Simulation summary

## breithauptite (NiSb) (space group P63/mmc)
PET-OMat-S (machine-learned potential) results
volume of the unit cell (4 atoms): 69.93 Å³
volume per atom: 17.48 Å³

## ScMnN2 (space group No. 59)
DFT (r2SCAN) results
unit cell volume (8 atoms): 82.96 Å³

## Tl2RbKO2 (space group No. 8)
r2SCAN+D3(BJ) results
volume of the unit cell: 288.2 Å³
number of formula units Z: 2

## AgIrRu2 (space group No. 47)
r2SCAN-L results
cell volume: 59.70 Å³
number of atoms in the cell: 4